When KCaCdAlS4 [Pc] is calculated with r²SCAN, of the electrons alone, at long wavelengths, the linear birefringence is 0.086 and the refractive index n is 2.066.
We ran r²SCAN+rVV10 on Y8SbTe4Se3 [R-3m] and found that its optical absorption per unit volume of a small spherical particle in water between 400 and 700 nm is 24 μm²/μm³ and its optical absorption per unit volume of a small spherical particle in water between 700 and 1350 nm is 13 μm²/μm³.
We ran DFT-HSE06 on W3Sn [Pm-3n] and found that its density of states N(E) averaged over approximately EF ± 0.4 eV is 0.408 states/eV per atom.
We ran DFT-r2SCAN on ScTaSi2O8 [I-4m2] and found that its centre of the most intense infrared absorption band is 869 cm⁻¹, its absolute infrared intensity of the most intense band is 5386 km/mol, its total integrated IR intensity is 12894 km/mol and its wavenumber of the highest-lying longitudinal polar phonon is 1120 cm⁻¹.
We ran r²SCAN+U on Ti7O13 [P-1] and found that its rms vibrational amplitude of Ti in the a direction at 298 K is 0.066 Å, its u_rms(Ti) along b at 298 K is 0.068 Å, its rms displacement of Ti along c at 298 K is 0.066 Å, its rms vibrational amplitude of O in the a direction at 298 K is 0.073 Å, its u_rms(O) along b at 298 K is 0.074 Å and its rms displacement of O along c at 298 K is 0.073 Å.
When glassy Ca0.4Al0.33Si0.27O1.435 is calculated with r²SCAN+rVV10 (remark: a learned potential made the glass), the mass density (ρ) is 2.89 g/cm^3.
When ordered CdSe0.5S0.5(102) [I-42d] (top layer Cd2SeS, then Cd2SeS, from the bulk band edges) is calculated with DFT-HSE06, the surface EA is 4.66 eV.
When hexagonal CdSe(0001)A deposited on GeSb2Te4(0001), coincidence cell 2 is calculated with r²SCAN+rVV10 with HSE06 band edges, the hole barrier from CdSe into GeSb2Te4 is -0.560 eV and the electron barrier from GeSb2Te4 into CdSe is 0.670 eV.